Calculated properties

r2SCAN run on Nb4NiInC2 in P-6m2 finished: E above hull = 92 meV/atom, crystal binding energy relative to isolated atoms = 6.43 eV per atom, DOS(EF) = 0.49 per eV per atom, band value of the electronic specific heat coefficient = 9.28 mJ/(mol K²), theoretical density = 8.11 g/cc
r2SCAN run on Nb3CoAl3Ge2 in P-62m finished: E above hull = 99 meV/atom, crystal binding energy relative to isolated atoms = 5.13 eV per atom, DOS(EF) = 0.28 per eV per atom, band value of the electronic specific heat coefficient = 6.03 mJ/(mol K²), theoretical density = 6.87 g/cc
PBEsol+DMFT run on ZrNi3Ge2 (zirconium nickel germanide) in P6_3/mmc, #194 finished: electronic specific-heat coefficient γ = 9.834 mJ/(mol K²)
PBEsol+DMFT run on Mg-Ti-Pd compound MgTiPd2 in Cmmm, #65 finished: electronic specific-heat coefficient γ = 12.180 mJ/(mol K²)